According to DFT-PBEsol, HfWTi₂O₈ (space group Cmmm) (remark: doubtful) has a unit cell volume of 266.3 Å³ and a number of atoms in the cell of 24. At the DFT-r2SCAN level, Li₃LuSb₂ (space group P3̄m1) shows a conventional cell volume (Z = 1) of 123.9 Å³. At the r2SCAN+SOC level, Cu₄Si (space group Cmmm) shows a volume of the unit cell (10 atoms) of 128.3 Å³ and a volume per atom of 12.83 Å³. At the DFT-PBEsol level, WP (space group P6̄m2) shows a cell volume of 28.55 Å³, a number of formula units Z of 1 and a volume per atom of 14.28 Å³. At the DFT (LDA) level, cubic NaWO₃ shows a cell volume V (5 atoms) of 56.40 Å³. According to MACE-MPA-0 (machine-learned potential), arsenopyrite-type CoSb₂ has a cell volume of 246.2 Å³, a number of formula units Z of 4 and a volume per atom of 20.52 Å³. According to PET-OMAD-S (machine-learned potential), Be₂Hf (space group Cmmm) has a conventional cell volume of 77.21 Å³ and a number of formula units Z of 2. At the DFT-r2SCAN level, MnAs₃ (space group Pnma) shows a unit cell volume (Z = 4) of 329.6 Å³ and a volume per atom of 20.60 Å³. At the r2SCAN+rVV10 level, Cs₃BSb₂ (space group P2₁/c) shows a volume of the conventional unit cell of 1126 Å³ and a number of atoms in the cell of 24. According to DFT-r2SCAN, KGa₃ (space group I4̄m2) has a conventional cell volume of 571.4 Å³ and a number of formula units Z of 6. According to MACE-MPA-0 (machine-learned potential), LaSn₂Ge₂ (space group P3̄m1) has a unit cell volume (5 atoms) of 135.2 Å³. At the DFT-r2SCAN level, SnPtO₄ (space group I4₁md) shows a volume of the unit cell (24 atoms) of 275.7 Å³ and a volume per atom of 11.49 Å³.